cubic BAs (F-43m), (110) surface by r2SCAN+rVV10 → surface formation energy 1.81 J/m²